| Compound | Space group | Functional | Remark | Result |
|---|---|---|---|---|
| Mo₃VS₂Se₆ | P3m1 | rev-vdW-DF2 | - | total spin moment per formula unit 0.28 μB |
| chromium tin sulfide (Cr₂Sn₂S₅) | Pbcm | r²SCAN+rVV10 | - | magnetic moment 0.00 μB per formula unit |
| iron cobalt sulfide (FeCo₂S₄) | C2/m | SCAN | another spin order may be lower | total magnetic moment 2.00 μB/formula unit |
| indium molybdenum oxide (InMoO) | P3̄m1 | r2SCAN | - | magnetic moment per formula unit 0.00 μB |
| Hf₃BN | R3̄m | r2SCAN | - | net moment 0.00 μB/formula unit |
| lithium rhodium molybdenum oxide (Li₁₁RhMo₆O₂₄) | P1 | HSE06 | the magnetic order is undecided | total magnetic moment 2.00 μB/formula unit |
| clinopyroxene zinc metasilicate | C2/c | r²SCAN+rVV10 | - | net moment 0.00 μB/formula unit |
| VPd₃ intermetallic | P6₃/mmc | PBEsol+SOC | other calculations of this phase find no net moment | net magnetic moment per f.u. 1.07 μ_B |
| 15R-ZnS | R3m | r2SCAN | - | total magnetic moment 0.00 μB per formula unit |
| MgNiIn intermetallic | P6₃/mmc | r2SCAN | - | total magnetic moment 0.00 μB per formula unit |
| (NH4)2KSiF7 | P212121 | r2SCAN | - | magnetic moment 0.00 μB/formula unit |
| lanthanum platinum boride (LaPt₃B₂) | P6/mmm | r2SCAN | the magnetic order is undecided | magnetic moment per formula unit 0.00 μB |
| In₆Sb₂As₃P | P1 | r²SCAN+rVV10 | - | net magnetic moment 0.00 μB per formula unit |
| CrPd₃Cu intermetallic | C2/c | r2SCAN | - | total spin moment 0.00 μB per formula unit |
| Ba₂AgAl intermetallic | R3m | r²SCAN+rVV10 | - | net moment per formula unit 0.2 μB |
| manganese telluride | Cmc2₁ | optB88-vdW+U | - | net magnetic moment 0.00 μB per formula unit |